First-principles data

* BeCd₂Te₃ in #156: mBEEF unit-cell volume 370.0 Å³, number of atoms in the cell 12, volume per atom 30.83 Å³